Calculated properties

V8O15 (P-1), (011) surface, ending in O over O and 2 O
functional: r²SCAN
moment within spheres of topmost atoms (V): 0.80 μB

Zr3Sn2S8 (C2/m)
functional: HSE06 with spin–orbit coupling
undoped Seebeck coefficient (best conducting, 600 K): 37 μV/K
undoped Seebeck coefficient (best conducting, 900 K): 150 μV/K
undoped Seebeck coefficient (second, 600 K): 748 μV/K
undoped Seebeck coefficient (second, 900 K): 487 μV/K
undoped Seebeck coefficient (third, 600 K): -662 μV/K
undoped Seebeck coefficient (third, 900 K): -474 μV/K

Ag2CdSiSeS3 (Cm)
functional: r²SCAN
remark: signs depend on the cell's orientation
Pockels coefficient (r42): 2.68 pm/V
Pockels coefficient (r51): -2.48 pm/V
Pockels coefficient (r13): -2.23 pm/V
Pockels coefficient (r23): 1.75 pm/V
Pockels coefficient (r11): -0.44 pm/V
Pockels coefficient (r31): -0.38 pm/V

Ta4CoP (P4/mcc)
functional: r²SCAN
colour CIELAB (L*): 80
colour CIELAB (a*): 0.00
colour CIELAB (b*): 0.00
colour CIELAB (C*): 0.00